Compound & lab value & Functional & Remark & Result \\
\hline
amorphous Si62B28Ca10 oxynitride with 58% N & - & r2SCAN+rVV10 & a learned potential made the glass & longitudinal speed of sound 7.89 km/s; transverse speed of sound 4.47 km/s \\
amorphous Si$_{0.82}$B$_{0.18}$O$_{0.24}$N$_{1.11}$ & - & r2SCAN+rVV10 & a learned potential made the glass & longitudinal speed of sound 9.76 km/s; transverse speed of sound 5.62 km/s \\
C15 ZrV$_{2}$ & Debye temperature 219 K (Laves phase, calorimetric) & BLYP & - & longitudinal speed of sound 4.77 km/s; transverse speed of sound 1.13 km/s; Debye temperature 148 K \\